Calculated properties

Compound & Symmetry & Functional & Result \\
\hline
KTl(HF2)2 & I422 & r2SCAN & shortest H–F distance 1.14 angstrom; shortest K–F distance 2.83 angstrom; shortest Tl–F distance 2.83 angstrom \\
SrZrO₂S & P4mm, tetragonal & r2SCAN & shortest Zr–O distance 2.07 angstrom; shortest Zr–S distance 2.46 angstrom; shortest Sr–O distance 2.56 angstrom \\
Mg2InSb2 & P-3m1 & r2SCAN+rVV10 & shortest Mg–Sb distance 2.85 angstrom; shortest In–Sb distance 3.20 angstrom \\
Cs₃ThBr₇ & Cm, monoclinic & r2SCAN+rVV10 & shortest Th–Br distance 2.87 angstrom; shortest Cs–Br distance 3.46 angstrom \\